Simulation summary

We ran r²SCAN on the Sc-In-Sn compound Sc12In3Sn [P4/mmm, tetragonal] and found that its magnetic moment is 0.53 μB per atom.